Computed values

At the DFT-r2SCAN level, Ti2V3Si4 [P21/c] shows a colour parameter L* of 75, an a* (CIELAB colour) of 1, a yellowness (b*) of 4 and a C*_ab of 4.
According to DFT-r2SCAN, LaAuZn2In [I-4m2] has a colour parameter L* of 79, an a* (CIELAB colour) of -7, a yellowness (b*) of 15 and a C*_ab of 17.